Computed values

[MACE-MPA-0 (machine-learned potential)] La8O8Te3S in #123: cell volume V (Z = 1) = 433.3 Å³
[r2SCAN+rVV10] CdTl2Br8 in #12: cell volume V = 691.9 Å³, number of atoms in the cell = 22
[PBE+U] WEuHo2B7 in #63: cell volume V = 532.0 Å³, number of atoms in the cell = 44
[PBEsol] Cu2PdSb2 in #194: cell volume V (30 atoms) = 537.9 Å³, volume per atom = 17.93 Å³
[PBE] TaVGe2 in #166: cell volume V (hexagonal axes) = 205.8 Å³, number of formula units Z = 3, volume per atom = 17.15 Å³
[r2SCAN] La2ZrIr4Ga3 in P-4m2: cell volume V (Z = 1) = 197.5 Å³, volume per atom = 19.75 Å³
[MACE-MPA-0 (machine-learned potential)] Sn2Pd2AgNi in #156: cell volume V = 102.1 Å³, number of formula units Z = 1
[r2SCAN] LiBaH3 in Pm-3m: cell volume V (Z = 1) = 64.05 Å³, volume per atom = 12.81 Å³
[PBE] CoMnO2 in #141: cell volume V (16 atoms) = 160.0 Å³
[r2SCAN+rVV10] In13Ca2Sb in #123: cell volume V = 413.4 Å³, number of atoms in the cell = 16
[r2SCAN+rVV10] In3BrCl3 in #221: cell volume V (7 atoms) = 216.2 Å³
[vdW-DF3-opt2] Ta4Ba5O15 in #164: cell volume V = 343.2 Å³, number of formula units Z = 1
[PBEsol] TiSnY2O6 in #155: cell volume V (hexagonal axes) = 431.0 Å³, number of formula units Z = 3, volume per atom = 14.37 Å³
[PET-MAD-S 1.6 (machine-learned potential)] Ag2S in Cmcm: cell volume V (Z = 4) = 243.7 Å³, volume per atom = 20.31 Å³
[PET-MAD-S 1.6 (machine-learned potential)] Ga3PdSr2 in #187: cell volume V (6 atoms) = 150.5 Å³
[rVV10] Ag2BrCl3 in #6: cell volume V = 151.8 Å³, number of formula units Z = 1
[rev-vdW-DF2] Sn3PtS8 in P-3m1: cell volume V (Z = 1) = 261.4 Å³
[r2SCAN+U] Pu2CrBa3O9 in #156: cell volume V (Z = 1) = 227.8 Å³
[r2SCAN+rVV10] HfTiCoNi in Amm2: cell volume V = 115.3 Å³, number of formula units Z = 2
[r2SCAN+rVV10] CH4LiO3P in #14: cell volume V (Z = 4) = 386.4 Å³
[MS2] rock-salt thorium mononitride: cell volume V (8 atoms) = 135.0 Å³
[revPBE] Sr4V2O21Se6 in #43 (remark: it relaxed far from the starting structure): cell volume V = 4554 Å³, number of atoms in the cell = 264, volume per atom = 17.25 Å³
[PBEsol] MgCd2Se2Te in #44: cell volume V (Z = 2) = 354.6 Å³
[r2SCAN] TiMgSc2N in #123: cell volume V (Z = 1) = 84.95 Å³
[PBEsol] AlCuPdIr in #216: cell volume V = 211.2 Å³, number of formula units Z = 4
[optPBE-vdW] ScBiSeTe2 in #166: cell volume V (hexagonal axes) = 957.0 Å³, number of atoms in the cell = 30
[MACE-MPA-0 (machine-learned potential)] ordered In0.5Al0.5Sb in #8: cell volume V (24 atoms) = 629.9 Å³, volume per atom = 26.25 Å³
[r2SCAN] Zr3Sc8Na3S16 in #160: cell volume V (hexagonal axes, 90 atoms) = 1778 Å³
[BLYP] GaLiC in #216: cell volume V (12 atoms) = 129.2 Å³, volume per atom = 10.76 Å³
[PBEsol] vacancy-ordered double perovskite Cs2SnCl6 in Fm-3m: cell volume V = 1108 Å³, number of atoms in the cell = 36, volume per atom = 30.77 Å³
[r2SCAN] Pd6YCa in #123: cell volume V (Z = 2) = 274.4 Å³, volume per atom = 17.15 Å³
[r2SCAN+D4] Ca2BN2F in #62: cell volume V (Z = 4) = 329.2 Å³